DFT results

orthorhombic iron diarsenide [Pnnm]
functional: LDA
unit-cell volume: 86.67 Å³
number of atoms in the cell: 6

potarite (PdHg)
functional: AM05
conventional cell volume: 33.92 Å³
number of formula units Z: 1

orthorhombic Cd<sub>2</sub>Sn<sub>2</sub>AsP<sub>3</sub> [Fmm2]
functional: MS-PBEl
volume of the unit cell: 851.0 Å³
number of formula units Z: 4
volume per atom: 26.59 Å³

triclinic NaLi<sub>2</sub>Mg<sub>6</sub>Ga<sub>3</sub>Te<sub>12</sub> [P1]
functional: r2SCAN+rVV10
conventional cell volume (Z = 1): 760.6 Å³

KNaLi2Ti2Cr2Se8 [C2/m]
functional: r2SCAN
cell volume: 671.4 Å³
number of atoms in the cell: 32
volume per atom: 20.98 Å³

monoclinic In<sub>4</sub>N<sub>3</sub>P [Cm]
functional: r2SCAN
volume of the conventional unit cell (Z = 2): 285.3 Å³
volume per atom: 17.83 Å³

cubic potassium metal [Fm-3m]
functional: RPBE
unit-cell volume (4 atoms): 267.9 Å³

Mg2Ga2Te2Se3 [P-3m1]
functional: SevenNet-l3i5+D3(BJ) (machine-learned potential)
conventional cell volume (9 atoms): 224.2 Å³

cubic Ca<sub>6</sub>Sn<sub>2</sub>NF [Fm-3m]
functional: HSE06
cell volume V: 947.7 Å³
number of formula units Z: 4

Na3Sr3As2Sb [P-62m]
functional: PBEsol
unit-cell volume: 251.0 Å³
number of formula units Z: 1
volume per atom: 27.89 Å³

tetragonal YAuP<sub>2</sub> [P4/nmm]
functional: r2SCAN
unit-cell volume: 150.7 Å³
number of atoms in the cell: 8

Sc2InGa2N5 [R-3m]
functional: LAK
cell volume (hexagonal axes): 333.6 Å³
number of formula units Z: 3

trigonal CoAl<sub>2</sub> [P-3m1]
functional: EAM (force field)
remark: doubtful: it relaxed to a cell whose proportions differ from the given one's by over 8%
unit cell volume: 43.86 Å³
number of formula units Z: 1
volume per atom: 14.62 Å³

orthorhombic Cs<sub>2</sub>LiWF<sub>6</sub> [Pmmn]
functional: r2SCAN+U
cell volume V: 342.6 Å³
number of atoms in the cell: 20
volume per atom: 17.13 Å³

monoclinic HfNb<sub>2</sub>MoC<sub>4</sub> [C2/m]
functional: vdW-DF-C09
unit cell volume: 178.5 Å³
number of formula units Z: 2
volume per atom: 11.16 Å³

hexagonal Sc<sub>2</sub>GeC [P6<sub>3</sub>/mmc]
functional: MACE-MPA-0 (machine-learned potential)
volume of the conventional unit cell: 133.7 Å³
number of atoms in the cell: 8
volume per atom: 16.71 Å³